Calculated properties

compound & symmetry & functional & result \\
\hline
K3AlNb2O8 & P-3m1 & r2SCAN & unit-cell volume (14 atoms) 210.4 Å³ \\
HfTiRu$_{2}$O$_{8}$ & P2/m & PBE & unit-cell volume (12 atoms) 135.2 Å³; volume per atom 11.27 Å³ \\
Nb3SeS8 & C2/m & r2SCAN+D3(BJ) & unit-cell volume 478.7 Å³; number of formula units Z 2 \\
tetragonal BaO2 & I4/mmm & B3LYP & unit-cell volume 103.4 Å³; number of formula units Z 2; volume per atom 17.24 Å³ \\
zinc tantalate (ZnTa$_{2}$O$_{6}$) & R3 & r2SCANh & unit-cell volume (hexagonal axes) 325.1 Å³; number of atoms in the cell 27; volume per atom 12.04 Å³ \\
hexagonal close-packed lutetium & - & LDA & unit-cell volume 51.96 Å³; number of atoms in the cell 2 \\
Ac2AgIrO8 & P-1 & r2SCAN & unit-cell volume (Z = 1) 170.6 Å³ \\
Zr$_{5}$CTe$_{3}$ & Pmm2 & r2SCAN & unit-cell volume 392.8 Å³; number of formula units Z 2 \\
K10H(CH3)(CN2)4 & P-1 & r2SCAN+rVV10 & unit-cell volume 911.5 Å³; number of atoms in the cell 54 \\
Ag2ZnGeS2Se2 & Fmm2 & PET-OMat-S (machine-learned potential) & unit-cell volume 762.5 Å³; number of formula units Z 4 \\
Fe$_{5}$SbO$_{8}$ & C2 & PBE+U & unit-cell volume 337.7 Å³; number of atoms in the cell 28; volume per atom 12.06 Å³ \\
LiAlSnF$_{8}$ & P-1 & r2SCAN & unit-cell volume 158.0 Å³; number of formula units Z 1 \\
La$_{3}$HgO$_{2}$ & Immm & r2SCAN & unit-cell volume 280.2 Å³; number of atoms in the cell 12 \\
inverse spinel cadmium stannate & Imma & PBE & unit-cell volume 407.1 Å³; number of atoms in the cell 28; volume per atom 14.54 Å³ \\
SbSe$_{3}$ & P-1 & r2SCAN & unit-cell volume 734.4 Å³; number of atoms in the cell 24 \\
LuTiSO6 & P312 & PBE & unit-cell volume 99.39 Å³; number of atoms in the cell 9; volume per atom 11.04 Å³ \\
MnCoFe$_{2}$Pd$_{6}$Ni$_{6}$ & I4mm & r2SCAN & unit-cell volume 408.0 Å³; number of atoms in the cell 32 \\
Zn$_{2}$HfO$_{4}$ & Cmmm & r2SCAN & unit-cell volume 166.0 Å³; number of atoms in the cell 14; volume per atom 11.86 Å³ \\
SrMnO$_{2}$ & P2$_{1}$/m & r2SCAN+U & unit-cell volume (8 atoms) 113.4 Å³; volume per atom 14.18 Å³ \\
AuSn2Bi3 & Cc & r2SCAN+rVV10 & unit-cell volume 876.3 Å³; number of formula units Z 4; volume per atom 36.51 Å³ \\
La2YAl3O9 & P4/mmm & r2SCAN & unit-cell volume (Z = 1) 158.6 Å³ \\
SnNi$_{5}$ & P-62m & PET-OMat-S (machine-learned potential) & unit-cell volume (6 atoms) 73.25 Å³; volume per atom 12.21 Å³ \\
CdZnO$_{2}$ & P3m1 & r2SCAN+rVV10 & unit-cell volume 55.02 Å³; number of formula units Z 1 \\
SiCl2 & Pnma & SCAN+rVV10 & unit-cell volume 322.3 Å³; number of formula units Z 4 \\
AgCuAlInTe$_{4}$ & I-4 & HSE06 & unit-cell volume 491.5 Å³; number of atoms in the cell 16; volume per atom 30.72 Å³ \\
MgY$_{2}$Ge$_{2}$ & P4/mbm & PET-OMat-S (machine-learned potential) & unit-cell volume 224.9 Å³; number of atoms in the cell 10; volume per atom 22.49 Å³ \\
PdHf15N8 & Imm2 & r2SCAN & unit-cell volume 733.9 Å³; number of formula units Z 2 \\
D022-Mn3Ga & I4/mmm & PBE & unit-cell volume 101.2 Å³; number of formula units Z 2; volume per atom 12.65 Å³ \\
chalcopyrite cadmium silicon phosphide & - & PET-MAD-S 1.6 (machine-learned potential) & unit-cell volume (16 atoms) 340.0 Å³ \\
SnHfSe$_{3}$ & P2$_{1}$/m & optB88-vdW & unit-cell volume (10 atoms) 279.7 Å³; volume per atom 27.97 Å³ \\
BaCaNi$_{4}$Ge$_{2}$ & P-6m2 & PET-OMat-S (machine-learned potential) & unit-cell volume (8 atoms) 154.1 Å³ \\
Li3MgAu2 & P-3m1 & r2SCAN & unit-cell volume 96.54 Å³; number of formula units Z 1 \\